Simulation summary

UB12H12 (P31c) by r2SCAN meta-GGA → avg. Bader charge (U) 1.72 e, avg. Bader charge (B) 0.49 e, avg. Bader charge (H) -0.63 e
Mg<sub>4</sub>Mn<sub>5</sub>Te<sub>3</sub>O<sub>18</sub> (C2/c) by r2SCAN+U → avg. Bader charge (Mg) 1.76 e, avg. Bader charge (Mn) 1.54 e, avg. Bader charge (Te) 3.45 e, avg. Bader charge (O) -1.39 e
Cu2CrF6 (Pnnm) by r2SCAN+U → avg. Bader charge (Cu) 1.16 e, avg. Bader charge (Cr) 2.05 e, avg. Bader charge (F) -0.73 e
ScNi<sub>4</sub>Cu<sub>2</sub> intermetallic (I4/mmm) by r2SCAN meta-GGA → avg. Bader charge (Sc) 1.61 e, avg. Bader charge (Ni) -0.35 e, avg. Bader charge (Cu) -0.10 e
CaPd5Sn (P4/mmm) by r2SCAN meta-GGA → avg. Bader charge (Ca) 1.33 e, avg. Bader charge (Pd) -0.43 e, avg. Bader charge (Sn) 0.82 e
BaAu<sub>10</sub>Al<sub>2</sub> intermetallic (Fmmm) by r2SCAN meta-GGA → avg. Bader charge (Ba) 1.40 e, avg. Bader charge (Au) -0.54 e, avg. Bader charge (Al) 2.01 e
Ag<sub>2</sub>CdSiO<sub>4</sub> (I-4) by r2SCAN meta-GGA → avg. Bader charge (Ag) 0.65 e, avg. Bader charge (Cd) 1.27 e, avg. Bader charge (Si) 3.29 e, avg. Bader charge (O) -1.47 e
scandium sesquiselenide (R-3) by r2SCAN meta-GGA → avg. Bader charge (Sc) 1.81 e, avg. Bader charge (Se) -1.21 e
Nb6FeSn (Pm-3) by r2SCAN meta-GGA → avg. Bader charge (Nb) 0.29 e, avg. Bader charge (Fe) -0.67 e, avg. Bader charge (Sn) -1.06 e
SrCa<sub>6</sub>O(PO<sub>4</sub>)<sub>4</sub> (R-3m) by r2SCAN meta-GGA → avg. Bader charge (Sr) 1.75 e, avg. Bader charge (Ca) 1.63 e, avg. Bader charge (P) 3.87 e, avg. Bader charge (O) -1.59 e
Mn<sub>4</sub>Co<sub>3</sub>Ni intermetallic (P4/mmm) by r2SCAN meta-GGA → avg. Bader charge (Mn) 0.50 e, avg. Bader charge (Co) -0.48 e, avg. Bader charge (Ni) -0.56 e
calcium manganese nickel arsenide Ca<sub>2</sub>MnNi<sub>4</sub>As<sub>3</sub> (P-4m2) by r2SCAN meta-GGA → avg. Bader charge (Ca) 1.39 e, avg. Bader charge (Mn) 0.57 e, avg. Bader charge (Ni) -0.27 e, avg. Bader charge (As) -0.76 e